Computed values

When AlB2N2P (P3m1) is calculated with PBE, the volume of the conventional unit cell is 57.36 Å³ and the number of atoms in the cell is 6.

We ran PET-MAD-S 1.6 (machine-learned potential) on MgCd4Se3Te2 (R3m) and found that its unit cell volume (hexagonal axes) is 925.9 Å³ and its number of formula units Z is 3.